Simulation summary

## Pt2Mo-type MoNi$_{2}$
PET-MAD-S 1.6 (machine-learned potential) results
unit cell volume: 72.28 Å³
number of formula units Z: 2

## Ir4HgAl3 in P4/mmm
MACE-MPA-0 (machine-learned potential) results
remark: doubtful: it relaxed to a cell whose proportions differ from the given one's by over 8%
unit cell volume (8 atoms): 118.0 Å³

## anti-ThCr2Si2-type La$_{2}$BiO$_{2}$
SevenNet-l3i5 (machine-learned potential) results
unit cell volume (Z = 2): 239.0 Å³

## Ga$_{6}$Al$_{4}$As$_{3}$NP$_{6}$ in C2
DFT-r2SCAN results
unit cell volume (40 atoms): 792.4 Å³